crystal & symmetry & functional & remark & formation energy [eV/atom] & measured \\
\hline
VCr & #221 & LDA & - & -0.1 & - \\
BiBr$_{11}$ & #2 & r2SCAN+rVV10 & - & -0.2 & - \\
ordered Cs$_{0.5}$Rb$_{0.5}$CaBi & #99 & PBEsol & - & -0.7 & - \\
Ta$_{5}$Co$_{8}$ & #166 & r2SCAN & - & -0.1 & - \\
CeFe2TiO6 & P21/c & r2SCAN+U & - & -2.6 & - \\
TiMnCo2 & P4/mmm & r2SCAN & doubtful & -0.4 & - \\
perovskite KNiF$_{3}$ & - & PBE & - & -2.2 & - \\
AgCoInF$_{6}$ & #163 & r2SCAN+U & - & -2.3 & - \\
NaBe4SbO7 & P63mc & r2SCAN & - & -2.5 & - \\
SiSe$_{2}$ & #14 & r2SCAN+D4 & - & -0.5 & SiSe2 (phase not stated): formation enthalpy = -177.6 kJ/mol, or -0.6136 eV/atom (single crystal, 298.15 K, fluorine combustion calorimetry) \\
Hf$_{3}$SSe$_{5}$ & #157 & r2SCAN+D3(BJ) & - & -1.6 & - \\
Li$_{2}$BeCl$_{4}$ & #122 & r2SCAN & - & -1.9 & Li2BeCl4 (phase not stated): formation enthalpy = -1320 kJ/mol, or -1.9544 eV/atom (298 K) \\